DFT results

Crystal  Symmetry  Theory  in-plane electron effective mass [m_e]  m<sub>e</sub>* (DOS) [m_e]  Effective conduction band density of states (300 K) [per cm³]  ΔE to next CB (same spin) [eV]  Hole mass [m_e]  Intralayer hole effective mass [m_e]
Tl2CoBr2F2  C2/m  r2SCAN+U+rVV10  12  13  1.2e+21  0.41  1.1  0.92